DFT-PBEsol predicts that hafnium(III) nitride (HfN) [P6₃/mmc] has a unit-cell volume (4 atoms) of 47.09 Å³.
r²SCAN+SOC predicts that PbHf₃O₈ [P4̄3m] has a unit-cell volume (12 atoms) of 136.0 Å³.
DFT-PBE gives MgZnTi2O6 [R3] a unit-cell volume (hexagonal axes) of 317.8 Å³ and a number of atoms in the cell of 30.
r²SCAN+U gives CrMnBeO₄ [P2₁/c] a unit-cell volume of 260.7 Å³, a number of formula units Z of 4 and a volume per atom of 9.310 Å³.
DFT (LDA) predicts that MnNa₂H₆ [Fm3̄m] has a unit-cell volume (36 atoms) of 357.1 Å³ and a volume per atom of 9.921 Å³.
r²SCAN+rVV10 gives Nb₂O₃F₃ [C2/c] a unit-cell volume (32 atoms) of 496.0 Å³.
DFT-r2SCAN gives IrCuSn2 [P-3m1] a unit-cell volume of 76.76 Å³ and a number of formula units Z of 1.
DFT-r2SCAN gives VCsTeO₆ [Ima2] a unit-cell volume of 513.7 Å³, a number of formula units Z of 4 and a volume per atom of 14.27 Å³.